Simulation summary

magnesium orthovanadate (Mg3V2O8) (space group No. 166) | r²SCAN | bulk modulus 126 GPa